First-principles data

DFT-r2SCAN run on MnPd4Pt4 (space group I4/mmm) finished: average interband dielectric loss factor ε″ over the 800–2500 nm band = 53
DFT-r2SCAN run on orthorhombic Au10 In1 Sr1 (space group Pmmm, no. 47) finished: average interband dielectric loss factor ε″ over the 800–2500 nm band = 43
DFT-r2SCAN run on orthorhombic Pd3 Si2 Sr1 (space group Imma, no. 74) finished: average interband dielectric loss factor ε″ over the 800–2500 nm band = 26
DFT-r2SCAN run on orthorhombic B1 Be1 W2 (space group Amm2, no. 38) finished: average interband dielectric loss factor ε″ over the 800–2500 nm band = 31
DFT-r2SCAN run on tetragonal In1 Rh5 Sc2 Si2 (space group P4/mbm, no. 127) finished: average interband dielectric loss factor ε″ over the 800–2500 nm band = 31
r2SCAN+rVV10 run on rhombohedral La3 Sc3 Se8 Y1 (space group R3̄m, no. 166) finished: average interband dielectric loss factor ε″ over the 800–2500 nm band = 6.9
DFT-r2SCAN run on tetragonal Co2 Mg1 Nb2 (space group P4/mbm, no. 127) finished: average interband dielectric loss factor ε″ over the 800–2500 nm band = 39
DFT-r2SCAN run on ErTi2Ga4 (space group I4/mmm) finished: average interband dielectric loss factor ε″ over the 800–2500 nm band = 32
DFT-r2SCAN run on V3CrRu4 (space group Pmmm) finished: average interband dielectric loss factor ε″ over the 800–2500 nm band = 48
DFT-r2SCAN run on tetragonal C1 Co1 Sc2 Zn1 (space group P4/mmm, no. 123) finished: average interband dielectric loss factor ε″ over the 800–2500 nm band = 26
DFT-r2SCAN run on tetragonal Ca1 Pd1 Sn3 (space group I4mm, no. 107) finished: average interband dielectric loss factor ε″ over the 800–2500 nm band = 38
DFT-r2SCAN run on Ta2Ga3Al (space group C2/m) finished: average interband dielectric loss factor ε″ over the 800–2500 nm band = 35
DFT-r2SCAN run on tetragonal Cu1 N1 Pt1 Sr2 (space group P4/mmm, no. 123) finished: average interband dielectric loss factor ε″ over the 800–2500 nm band = 9.2
r2SCAN+rVV10 run on monoclinic La4 P1 Pt1 S2 (space group P2/m, no. 10) finished: average interband dielectric loss factor ε″ over the 800–2500 nm band = 16
DFT-r2SCAN run on monoclinic Au2 Ca2 Pt1 (space group C2/m, no. 12) finished: average interband dielectric loss factor ε″ over the 800–2500 nm band = 25
DFT-r2SCAN run on tetragonal Fe1 Mo1 Ta1 (space group P4/nmm, no. 129) finished: average interband dielectric loss factor ε″ over the 800–2500 nm band = 53
DFT-r2SCAN run on V2W2Cr (space group C2/m) finished: average interband dielectric loss factor ε″ over the 800–2500 nm band = 49
DFT-r2SCAN run on hexagonal Al1 Er1 Ni1 (space group P6̄2m, no. 189) finished: average interband dielectric loss factor ε″ over the 800–2500 nm band = 31
DFT-r2SCAN run on hexagonal Au5 Fe1 (space group P6̄2m, no. 189) finished: average interband dielectric loss factor ε″ over the 800–2500 nm band = 27
DFT-r2SCAN run on MgPd8Ga2 (space group C2/m) finished: average interband dielectric loss factor ε″ over the 800–2500 nm band = 36
DFT-r2SCAN run on monoclinic Ba2 Ge1 Pt6 Sn1 (space group C2/m, no. 12) finished: average interband dielectric loss factor ε″ over the 800–2500 nm band = 31
DFT-r2SCAN run on tetragonal Ge1 Mg2 Si1 Sr1 (space group I4mm, no. 107) finished: average interband dielectric loss factor ε″ over the 800–2500 nm band = 7.9
DFT-r2SCAN run on orthorhombic Ba2 Pd2 Sn1 (space group Immm, no. 71) finished: average interband dielectric loss factor ε″ over the 800–2500 nm band = 24
r2SCAN+rVV10 run on tetragonal La3 Ru1 Te2 (space group I4/mmm, no. 139) finished: average interband dielectric loss factor ε″ over the 800–2500 nm band = 7.6